With PET-OMAD-S (machine-learned potential), we obtain for zinc-blende HfC (F-43m) a unit cell volume of 125.0 Å³, a number of atoms in the cell of 8 and a volume per atom of 15.63 Å³.